First-principles data

| Formula | Space group | System | Method | Remark | Result |
|---|---|---|---|---|---|
| Ba$_{2}$PdIrO$_{6}$ | C2/m | - | DFT-r2SCAN | - | enthalpy of formation -1.7 eV/atom |
| InBNAs | R3m | - | PET-OMat-S (machine-learned potential) | - | lowest optical-branch frequency at the BZ center (negative for an imaginary mode) 96.12 cm^-1 |
| Cs$_{6}$AuH$_{4}$ | Cmcm | - | r²SCAN+rVV10 | - | d$_{NN}$(Cs–H) 3.02 Å; d$_{NN}$(Cs–Au) 3.56 Å |
| HfTiSi | I4/mmm | - | PET-OMat-S (machine-learned potential) | - | atomic volume 17 Å^3/atom |
| Pd contact to SiGe (110) | - | - | r²SCAN with HSE06 band edges | - | electron injection barrier 0.76 eV; hole injection barrier 0.28 eV |
| geikielite (MgTiO$_{3}$) | - | Ni replacing Mg (Ni$_{\mathrm{Mg}}$) | r²SCAN with HSE06 band edges | further charges may be stable | (0/1-) acceptor level above the valence band 4.56 eV; (0/1-) acceptor level below the conduction band 0.75 eV |
| ZrO$_{2}$ (101) (tetragonal zirconia type) with a Sb (0001) overlayer | - | - | r²SCAN+rVV10 | - | interfacial separation 2.83 Å |
| NaAg$_{2}$InF$_{8}$ | I422 | - | DFT-HSE06 | - | computed band gap E$_{g}$ 3.1 eV |
| Rb5GeP3 | Pnma | - | r²SCAN+rVV10 shifted to the HSE06 gap | - | computed absorption onset energy minus bandgap 0.26 eV; direct absorption onset at α = 10 μm⁻¹ 2.27 eV; direct-transition absorption coefficient α(589 nm) 9.3 per μm; photovoltaic efficiency limit of a 0.5 μm film from direct optical transitions 22.9 % |
| Sn$_{2}$SiO$_{6}$ | P2$_{1}$2$_{1}$2 | - | DFT-r2SCAN | - | atomic volume 10 Å^3/atom |
| FrCsPtH$_{2}$ | I4mm | (1+1) SL | vdW-DF2 | - | enthalpy of formation -0.4 eV/atom |
| (100)-oriented Dy$_{2}$(CN$_{2}$)$_{3}$ surface | C2/m | - | r²SCAN+rVV10 | 4f levels left out | valence band maximum below the vacuum level 5.7 eV |